Computed values

Task: estimate the r²SCAN+D4 result for Bi4Se [R-3m].
Answer: shear modulus of elasticity 14 GPa and Young modulus 36 GPa

Q: What does r²SCAN+rVV10 give for a neutral vacancy on the arsenic sublattice in Bi3AsTe6 [R3m] (μ_As at the As-rich limit)?
A: The formation energy before geometry optimization is 1.70 eV.

Q: What does DD-RSH-CAM give for the nickel interstitial in Pb2ZrTiO6 (PZT 50/50) [R3m] (remark: further charges may be stable)?
A: The average vibrational quantum for hole capture by a center of charge +1 is 52 meV.

Q: What does r²SCAN with HSE06 band edges give for a vacancy on the tin sublattice in MgBeSn2P4 [I-4] (2d position, fractional coordinates 0, 0.5, 0.75, optimal growth conditions for forming this defect) (remark: further charges may be stable)?
A: The formation energy at the VBM for charge state +3 is 2.11 eV, the formation energy at the VBM for charge state +2 is 1.53 eV, the formation energy at the VBM for charge state +1 is 1.68 eV, the formation energy at the VBM for charge state 0 is 1.91 eV, the formation energy at the VBM for charge state -2 is 6.04 eV and the formation energy at the VBM for charge state -3 is 8.05 eV.

Task: estimate the r2SCAN meta-GGA result for Rb10Au4S [R-3m].
Answer: density of states at the Fermi energy 0.59 per eV per atom

Q: What does PET-OMAD-S (machine-learned potential) give for CaV2Ga4 [I4/mmm]?
A: The lowest optical phonon frequency at Γ (imaginary shown as negative) is 115.9 cm^-1.

Q: What does r2SCAN meta-GGA give for La8NiGa2 [C2/m]?
A: The hyperbolic window width is 0.00 eV and the mean imaginary dielectric constant ε₂ due to interband transitions at wavelengths of 800 to 2500 nm is 51.

Q: What does r²SCAN+U ΔSCF, scaled to measurement give for LaYO3 (lanthanum yttrium oxide) [R3c]?
A: The estimated energy of the first Ce³⁺ 4f–5d absorption band is 3.41 eV.